Calculated properties

Within BEEF-vdW, indium tungsten bromide (In₂WBr₆) in #225 is found to have a volume of the unit cell (36 atoms) of 1193 Å³ and a volume per atom of 33.15 Å³.
Within r²SCAN, gallium antimonide (GaSb) is found to have a volume of the unit cell (8 atoms) of 230.8 Å³.
molybdenum osmium silicide (MoOs₅Si₄) in #123 was studied in r²SCAN, where its volume of the unit cell (20 atoms) equals 262.0 Å³.
Within r²SCAN, lutetium cobalt hydride (Lu₁₃Co₁₈H₂₄) in #123 is found to have a volume of the unit cell (55 atoms) of 599.0 Å³.
Within r²SCAN, KClF₆ in #166 is found to have a volume of the unit cell (hexagonal axes) of 344.4 Å³ and a number of formula units Z of 3.
C2H6N4O2 in P21/c was studied in MACE-MPA-0+D3(BJ) (machine-learned potential) (remark: doubtful: it relaxed to a cell whose proportions differ from the given one's by over 8%), where its volume of the unit cell (28 atoms) equals 241.1 Å³.
Within PET-MAD-S 1.6 (machine-learned potential), Sr₂SbBr in #166 is found to have a volume of the unit cell (hexagonal axes, Z = 3) of 441.7 Å³ and a volume per atom of 36.81 Å³.
Within HSE06+D3, W₂HfS₅Te in #8 is found to have a volume of the unit cell of 376.9 Å³, a number of formula units Z of 2 and a volume per atom of 20.94 Å³.
GeS2 in Pa-3 was studied in GGA-PBE, where its volume of the unit cell (12 atoms) equals 221.2 Å³.
Within GGA-PBE, Tm3Mg4Ag2 in P-62m is found to have a volume of the unit cell of 214.6 Å³, a number of formula units Z of 1 and a volume per atom of 23.84 Å³.
Sc₃InSi₄O₁₄ in #5 was studied in GGA-PBEsol, where its volume of the unit cell (Z = 2) equals 512.6 Å³ and its volume per atom equals 11.65 Å³.
Within GGA-PBEsol, potassium thallium copper chloride (KTlCu₂Cl₄) in #23 is found to have a volume of the unit cell (16 atoms) of 408.8 Å³.
Within r2SCAN+D3(BJ), Ga4AlN5 in R3m is found to have a volume of the unit cell (hexagonal axes, 30 atoms) of 332.6 Å³.
Within r²SCAN, KHg4Ga5Se6S6 in P1 is found to have a volume of the unit cell (22 atoms) of 561.2 Å³.
CoNiSi4 in R-3m was studied in PET-OMat-S (machine-learned potential), where its volume of the unit cell (hexagonal axes) equals 233.2 Å³ and its number of formula units Z equals 3.
lithium lead telluride (Li₂PbTe₃) in #44 was studied in PET-OMat-S (machine-learned potential), where its volume of the unit cell equals 411.5 Å³ and its number of formula units Z equals 2.